{"formula": "trigonal SbI3", "case": "Mg_Sb, in equilibrium with the competing phases the host would decompose into", "xc": "r2SCAN+rVV10 with HSE06 band edges", "remark": "further charges may be stable", "formation energy at the VBM for charge state -1 [eV]": 1.30}
{"formula": "CaCoB", "sg": "P4/nmm", "xc": "r2SCAN+rVV10", "single-crystal elastic constant C11 [GPa]": 207, "single-crystal elastic constant C12 [GPa]": 35.7, "single-crystal elastic constant C13 [GPa]": 18.7, "single-crystal elastic constant C33 [GPa]": 76.1, "single-crystal elastic constant C44 [GPa]": 20.5, "single-crystal elastic constant C66 [GPa]": 89.1}
{"formula": "CoIrMoW", "sg": "Pmmm", "case": "biaxially strained by +2.4% in the (001) plane", "xc": "r2SCAN", "cell length a [Å]": 3.888, "lattice parameter b [Å]": 3.897, "c lattice constant [Å]": 3.765, "crystal density [g/cc]": 15.46, "mean nearest-neighbour (NN) spacing [Å]": 2.706, "shortest center-to-vertex distance in the Co coordination polyhedron [Å]": 2.706}
{"formula": "AgZn2GaTe4", "sg": "I-42m", "xc": "r2SCAN and r2SCAN+rVV10", "highest infrared-active longitudinal optical mode frequency [cm^-1]": 220}
{"formula": "Ca4IrO6", "sg": "R-3c", "xc": "r2SCAN", "plasma frequency [eV]": 0.22, "root-mean-square Fermi velocity [×10⁵ m/s]": 0.79, "resistivity–mean free path product (ρλ) [×10⁻¹⁶ Ω m²]": 846, "minimum plasma frequency [eV]": 0.15, "Drude plasma energy (maximum over directions) [eV]": 0.25, "resistivity–mean free path product along the best axis [×10⁻¹⁶ Ω m²]": 663}
{"formula": "Al3Hf2Ge2", "sg": "C2/m", "xc": "r2SCAN", "mean interband ε″ (800–2500 nm)": 35}
{"formula": "Sr2NiZn6", "sg": "P-3m1", "xc": "r2SCAN", "Ni 3d orbital occupancy per atom": 9.1, "Ni 3d-band center vs. EF (occupied states) [eV]": -1.56, "Zn 3d orbital occupancy per atom": 10, "Zn 3d-band center vs. EF (occupied states) [eV]": -7.40}
{"formula": "hcp Ar", "xc": "r2SCAN+D3(BJ)", "remark": "doubtful", "reciprocal of the direction-averaged inverse hole effective mass [m_e]": 3.015}